First-principles data

At the DFT-r2SCAN level, CaZn<sub>3</sub> in P6<sub>3</sub>/mmc, No. 194 shows a unit cell volume of 158.5 Å³ and a number of formula units Z of 2.
At the DFT-PBE level, TiWN<sub>2</sub> in P-6, No. 174 shows a unit cell volume of 127.8 Å³ and a number of atoms in the cell of 12.
According to DFT-PBEsol, Sc8Au6InGa in C2/m has a unit cell volume of 614.1 Å³ and a number of formula units Z of 2.
According to DFT-PBEsol, Li<sub>3</sub>BiS<sub>3</sub> in R3c, No. 161 has a unit cell volume (hexagonal axes, Z = 6) of 810.0 Å³.
According to DFT-r2SCAN, Na<sub>3</sub>Sm<sub>2</sub>Tl<sub>4</sub> in I4/mmm, No. 139 has a unit cell volume of 503.3 Å³, a number of atoms in the cell of 18 and a volume per atom of 27.96 Å³.
At the r2SCAN+rVV10 level, SrCaCuSi in R3m shows a unit cell volume (hexagonal axes) of 347.3 Å³, a number of atoms in the cell of 12 and a volume per atom of 28.94 Å³.
At the DFT-r2SCAN level, LaFeTeO<sub>6</sub> in P-31c, No. 163 shows a unit cell volume (18 atoms) of 244.6 Å³.
At the DFT-r2SCAN level, Hf3Zr3AuSb2 in P-62m shows a unit cell volume of 196.7 Å³, a number of formula units Z of 1 and a volume per atom of 21.85 Å³.